formula & space group & theory & remark & result \\
\hline
Sc3AsS3 & Cm & MACE-MPA-0 (machine-learned potential) & - & cell volume (14 atoms) 406.5 Å³ \\
Cu2SiTe3 & Cc & PET-MAD-S 1.6 (machine-learned potential) & - & unit cell volume (Z = 4) 625.9 Å³; volume per atom 26.08 Å³ \\
TlCuUSe4 & P21/m & r²SCAN+rVV10 & - & volume of the conventional unit cell (Z = 2) 345.4 Å³; volume per atom 24.67 Å³ \\
BaGa2Te4 & P4/nbm & r2SCAN meta-GGA & - & conventional cell volume 501.5 Å³; number of atoms in the cell 14; volume per atom 35.82 Å³ \\
Pb3Hg2SSe4 & R3m & DFT (PBEsol) & - & unit cell volume (hexagonal axes) 997.7 Å³; number of atoms in the cell 30 \\
Ta2SbO6F3 & C2 & r2SCAN meta-GGA & - & unit-cell volume (Z = 4) 687.8 Å³ \\
GeTe2 (germanium ditelluride) & P41212 & HSE06 hybrid DFT & - & cell volume 422.4 Å³; number of formula units Z 4 \\
Fr6O2IBr & P-6m2 & r2SCAN meta-GGA & - & cell volume V 422.5 Å³; number of formula units Z 1 \\
TiAu3 & P4/mmm & PET-OMat-S (machine-learned potential) & - & volume of the conventional unit cell 70.48 Å³; number of formula units Z 1 \\
ordered CdTe0.75S0.25 & R3m & r²SCAN+rVV10 & - & volume of the unit cell (hexagonal axes, 24 atoms) 769.2 Å³; volume per atom 32.05 Å³ \\
Sc2Pt3Si2 & Pbam & DFT (PBEsol) & - & unit cell volume (14 atoms) 220.6 Å³ \\
ThIn4C4 & I4/m & PET-OMat-S (machine-learned potential) & - & unit-cell volume (Z = 2) 299.6 Å³ \\
W2Pt3 & I4/mmm & HSE06 hybrid DFT & - & cell volume V 151.7 Å³; number of formula units Z 2 \\
PbGeI4 & C2/m & rVV10 & - & unit cell volume (12 atoms) 477.8 Å³ \\
antiperovskite Ca3SnO & Pm-3m & GAM & - & cell volume 117.9 Å³; number of formula units Z 1 \\
TiCuAl2 & R3m & PET-OMat-S (machine-learned potential) & - & unit cell volume (hexagonal axes) 181.0 Å³; number of formula units Z 3 \\
Ta4Ga2C & Pbam & r2SCAN meta-GGA & - & volume of the unit cell 220.1 Å³; number of formula units Z 2 \\
ScPb2NbO6 & P4/mmm & DFT (PBEsol) & - & volume of the unit cell (10 atoms) 132.6 Å³ \\
Mg2V4O9 & C2/c & r²SCAN+U & - & unit cell volume 604.2 Å³; number of atoms in the cell 60; volume per atom 10.07 Å³ \\
Ag2HgI4 & I-4 & r²SCAN+D4 & - & conventional cell volume (14 atoms) 518.6 Å³ \\
W2ZrS5Te & P3m1 & GFN1-xTB (tight binding) & doubtful: it relaxed to a cell whose proportions differ from the given one's by over 8% & conventional cell volume 167.6 Å³; number of atoms in the cell 9 \\
Hg4ZnS4Te & Imm2 & BEEF-vdW & - & cell volume V 561.1 Å³; number of formula units Z 2 \\
VRh3Ga2 & P4/mmm & mBEEF & - & conventional cell volume 80.17 Å³; number of atoms in the cell 6; volume per atom 13.36 Å³ \\
Sc4IrCoNi2 & R-3m & DFT (PBEsol) & - & cell volume V (hexagonal axes, Z = 3) 367.4 Å³ \\
Li2O & Fm-3m & DFT (PBE) & - & unit cell volume (12 atoms) 99.12 Å³; volume per atom 8.260 Å³ \\
TcCo3P2 & P21/m & r²SCAN+rVV10 & - & conventional cell volume (Z = 2) 132.6 Å³ \\
Hf2C & P-3m1 & r2SCAN meta-GGA & - & unit cell volume (3 atoms) 49.41 Å³ \\
LaAu & Cmcm & DFT (PBEsol) & - & unit cell volume 212.9 Å³; number of formula units Z 4 \\
PbSnS2 & P21/m & rev-vdW-DF2 & - & unit cell volume (Z = 2) 205.1 Å³ \\
TaAg3Al2 & P63/mmc & PET-OMAD-S (machine-learned potential) & - & unit-cell volume 196.6 Å³; number of atoms in the cell 12 \\
ordered AgZnAl0.5Ga0.5Te3 & P1 & DFT (PBEsol) & - & volume of the unit cell 351.0 Å³; number of atoms in the cell 12 \\
KBi2 & C2/m & r²SCAN+rVV10 & - & cell volume 459.0 Å³; number of atoms in the cell 12 \\